TaAu2 (space group I4/mmm); r2SCAN+rVV10; volume 17.1 A^3/atom
ordered Cd0.5Hg0.5Se (space group Cm), +1.5% biaxial strain parallel to (001); PBEsol+D3 (remark: doubtful: this method may have relaxed the cell to another structure than the given one; without LO-TO splitting); highest Γ-point phonon frequency 210 cm⁻¹
NaAuTe (space group P6_3/mmc), hole-type charge carriers; r2SCAN + spin-orbit coupling (remark: The undoped crystal's own electrons and holes change the coefficient by 10 μV/K or more up to 10²⁰ per cm³ at 300 K, up to 10²⁰ at 600 K and up to 10²⁰ at 900 K, and the second set's often at heavier doping and lower temperature too. Those values, of which some even have their sign reversed, hang on the overlap, and on giving electrons and holes the same relaxation time. r2SCAN can close a real gap); S (300 K, doping 1e+18 cm⁻³) -15 μV/K; S (300 K, doping 1e+19 cm⁻³) -4 μV/K; S (300 K, doping 1e+20 cm⁻³) 35 μV/K; S (300 K, doping 1e+21 cm⁻³) 30 μV/K
V3W4Cr (space group P4/mmm); DFT-r2SCAN; interband part of Im ε(ω) at a photon energy of 0.5 eV 45; interband part of Im ε(ω) at a photon energy of 0.75 eV 33; interband part of Im ε(ω) at a photon energy of 1 eV 34; interband part of Im ε(ω) at a photon energy of 1.25 eV 34; interband part of Im ε(ω) at a photon energy of 1.5 eV 29; interband part of Im ε(ω) at a photon energy of 2 eV 26
Na2HgAuBr6 (space group P1); r2SCAN+rVV10; E(VB) − E(VB−1) in the spin channel of the valence-band maximum 0.99 eV
BaSrCu2Se2F2 (space group P4mm), hydrogen at an interstitial site (H_i); r2SCAN with HSE06 band edges; lattice reorganization energy λ (h⁺ capture, initial q = -1) 0.33 eV; average phonon energy for hole capture in charge state -1 58 meV; lower bound on the electron–phonon coupling strength (Huang–Rhys S) for hole capture at defect charge -1 5.8
NaGaH3BP2O10 (space group C2/c), negative charge carriers (e⁻); r2SCAN + spin-orbit coupling; S (300 K, doping 1e+18 cm⁻³) -409 μV/K; S (300 K, doping 1e+19 cm⁻³) -218 μV/K; S (300 K, doping 1e+20 cm⁻³) -71 μV/K
BiSbTe3 (space group P2/m), chromium atom occupying a bismuth lattice site (Cr_Bi), in the growth regime where the defect forms most readily; r2SCAN+rVV10 with HSE06 band edges; defect formation energy of the 0 charge state for EF at the valence band edge 0.42 eV; defect formation energy of the -1 charge state for EF at the valence band edge 0.94 eV